Computed values

r²SCAN+rVV10 run on C10H18N2O6 [P21] finished: unit cell volume (72 atoms) = 583.9 Å³
r2SCAN meta-GGA run on YInN2 [P4/nmm] finished: unit cell volume = 109.6 Å³, number of atoms in the cell = 8
r2SCAN meta-GGA run on tetragonal TlScF4 [P4/mmm, no. 123] finished: unit cell volume (Z = 1) = 107.0 Å³
r²SCAN+U run on orthorhombic CsPu2Cl7 [Cmmm, no. 65] finished: unit cell volume (20 atoms) = 671.4 Å³
MACE-MPA-0+D3(BJ) (machine-learned potential) run on triclinic In2LuAlSe5S [P1, no. 1] finished: unit cell volume (Z = 1) = 235.4 Å³
r2SCAN meta-GGA run on Ca3O2(AsO4) [Cmc21] finished: unit cell volume (Z = 4) = 564.8 Å³
r²SCAN+rVV10 run on cubic CoSiGe [F-43m, no. 216] finished: unit cell volume (Z = 4) = 160.3 Å³
HSE06 hybrid DFT run on orthorhombic Pd2Pt6Zr [Imm2, no. 44] finished: unit cell volume (18 atoms) = 278.5 Å³
r2SCAN meta-GGA run on tetragonal Ca4PuS5 [I4/mmm, no. 139] finished: unit cell volume (20 atoms) = 462.4 Å³
r2SCAN meta-GGA run on cubic TiCo7 [Fm-3m, no. 225] (remark: doubtful) finished: unit cell volume (32 atoms) = 362.1 Å³
DFT (PBEsol) run on Ta10Ge7 [P-31m] finished: unit cell volume (17 atoms) = 276.5 Å³
r2SCAN meta-GGA run on rhombohedral BaSrHf2O6 [R3, no. 146] finished: unit cell volume (hexagonal axes) = 462.8 Å³, number of formula units Z = 3
EAM (force field) run on cubic NiAl2 [Fm-3m, no. 225] finished: unit cell volume = 203.5 Å³, number of atoms in the cell = 12
HSEsol run on tetragonal Tl2Mg7Hg7Cd16S32 [P-42m, no. 111] finished: unit cell volume = 1571 Å³, number of formula units Z = 1, volume per atom = 24.55 Å³
DFT (PBE) run on orthorhombic KEu2TaO5 [Immm, no. 71] finished: unit cell volume (18 atoms) = 282.8 Å³
SevenNet-0 (machine-learned potential) run on Nb2RhCo2 [P4/mbm] finished: unit cell volume (10 atoms) = 144.0 Å³